Calculated properties

Crystal & Space group & Theory & Result \\
\hline
Rh$_2$Te$_7$Ti & Pmmn & r²SCAN+D4 & cell volume (20 atoms) 528.0 Å³; volume per atom 26.40 Å³ \\
BIn$_4$Sb$_5$ & R3m & PBEsol & cell volume V (hexagonal axes, Z = 3) 937.1 Å³ \\
RbSr3Cu11AuO16 & Imm2 & HSE06 & conventional cell volume (Z = 2) 919.7 Å³ \\
Al$_2$FeY & Cmcm & PBEsol & unit-cell volume 278.4 Å³; number of atoms in the cell 16; volume per atom 17.40 Å³ \\
IrO$_4$Rh & Cmmm & r²SCAN & conventional cell volume (12 atoms) 126.1 Å³; volume per atom 10.51 Å³ \\
Al4BP5 & R3m & LDA & unit cell volume (hexagonal axes) 553.4 Å³; number of formula units Z 3; volume per atom 18.45 Å³ \\
AlBeGaIr$_5$Zn$_2$ & P4mm & r²SCAN & unit-cell volume (Z = 1) 130.3 Å³; volume per atom 13.03 Å³ \\
MoSiB4 & Immm & HSE06 & unit cell volume 103.2 Å³; number of formula units Z 2; volume per atom 8.601 Å³ \\